1. ZrPa in Pmmn: r²SCAN density 11.22 g/cm³, energy above competing phases 35 meV/atom, cohesive energy 6.00 eV/atom, states at Fermi level 1.39 per eV per atom